We ran r2SCAN meta-GGA on Ca4Hg3Bi in I4/mmm and found that its unit cell volume (Z = 2) is 442.7 Å³ and its volume per atom is 27.67 Å³.